First-principles data

When ordered InSn$_{0.5}$Ge$_{0.5}$P$_{2}$ [Fmm2] is calculated with r2SCAN (remark: metallic, and in good metals electrons carry most of the heat), the Pugh's ratio B/G is 1.73, the longitudinal acoustic velocity is 4.61 km s⁻¹, the transverse sound velocity is 2.64 km s⁻¹, the average sound speed v$_{avg}$ is 2.93 km s⁻¹, the θ$_{Debye}$ is 302 K and the κ$_{min}$ is 0.66 W/mK.
We ran r²SCAN+rVV10 with HSE06 band edges on Sb on Ge's site in Ag2CdGeTeSe3 [Cm] and found that its number of singly occupied orbitals in the +1 charge state is 0.00 and its number of singly occupied orbitals in the 0 charge state is 1.
When Ag6ZnF8 [R-3] is calculated with r2SCAN, the electronic contribution to the dielectric constant is 3.75, the lattice contribution to the static dielectric constant is 7.98, the refractive index n is 1.94, the Δn is 0.067, the optical reflectivity at photon energies below E$_{g}$ is 0.102 and the electronic dipole polarizability is 23.5 Å³ per formula unit.
We ran r2SCAN on V$_{2}$Fe$_{3}$Al [Cmmm] and found that its absolute value of the nuclear quadrupole coupling constant of aluminum is 5.48 MHz and its highest ν$_{NQR}$(Al) is 1.55 MHz.
When Cs$_{4}$BeP$_{2}$ [R$\bar{3}$m] is calculated with DD-RSH-CAM+SOC, the calculated bandgap is 2.27 eV.
When CaSc$_{2}$S$_{4}$ [Pnma] is calculated with r²SCAN+rVV10, the net magnetization is 0.00 μB/atom.
We ran r2SCAN on the neutral Co vacancy in CoSn [P6/mmm] (μ_Co at the Co-rich limit) and found that its unrelaxed formation energy E$_{f}$ is 0.37 eV and its change in net magnetic moment is 2.2 Bohr magnetons.
When C$_{12}$H$_{12}$FN$_{5}$O$_{3}$ [P$\bar{1}$] is calculated with r²SCAN+rVV10 shifted to the HSE06 gap, the RI (long-wavelength limit) is 1.78, the electronic contribution to the dielectric constant is 3.18, the RI at 589 nm is 1.83, the Δn (long-wavelength limit) is 0.481, the birefringence value (Δn) at λ = 589 nm is 0.544 and the reciprocal dispersive power is 21.